DFT results

We ran r²SCAN on BaTi5GaN2 in No. 107 and found that its average volume per atom is 16 A^3/atom.